| compound | symmetry | theory | volume per atom [Å^3/atom] |
|---|---|---|---|
| orthorhombic InPt2Zn | Pmm2 | MACE-MPA-0 (machine-learned potential) | 16.5 |